Computed values

Crystal & Space group & Method & Volume of the conventional unit cell [Å³] & Number of atoms in the cell \\
\hline
ZrPd2Al5 & I4/mmm & DFT (r2SCAN) & 252.4 & 16 \\